Simulation summary

Calculations on Ba5Sr4In4 in I4/m with r2SCAN yield a worst-axis resistivity scaling figure of merit ρ<sub>0</sub> × λ of 51.9 ×10⁻¹⁶ Ω m² and a transport spin polarization P<sub>t</sub> of 6 %.
Calculations on Sr<sub>2</sub>CaAu in Cmcm with r2SCAN yield a worst-axis resistivity scaling figure of merit ρ<sub>0</sub> × λ of 32.7 ×10⁻¹⁶ Ω m².
With r2SCAN, we obtain for W<sub>7</sub>Cr in R-3m a worst-axis resistivity scaling figure of merit ρ<sub>0</sub> × λ of 10.5 ×10⁻¹⁶ Ω m².
Calculations on ordered W<sub>0.5</sub>Mo<sub>0.5</sub>Cr<sub>7</sub> in P4/mmm with r2SCAN yield a worst-axis resistivity scaling figure of merit ρ<sub>0</sub> × λ of 43.3 ×10⁻¹⁶ Ω m² and a transport spin polarization P<sub>t</sub> of 13 %.
Calculations on Cu<sub>2</sub>PdSn in Pmmn with r2SCAN yield a worst-axis resistivity scaling figure of merit ρ<sub>0</sub> × λ of 11.3 ×10⁻¹⁶ Ω m².
Calculations on Sr<sub>8</sub>IrPd<sub>2</sub> in C2/m with r2SCAN+rVV10 yield a worst-axis resistivity scaling figure of merit ρ<sub>0</sub> × λ of 62.8 ×10⁻¹⁶ Ω m².
With r2SCAN, we obtain for Mg<sub>6</sub>Pt<sub>5</sub>Au in Cmmm a worst-axis resistivity scaling figure of merit ρ<sub>0</sub> × λ of 15.1 ×10⁻¹⁶ Ω m².
Calculations on Y3TaN4 in Cmmm with r2SCAN yield a worst-axis resistivity scaling figure of merit ρ<sub>0</sub> × λ of 17.3 ×10⁻¹⁶ Ω m².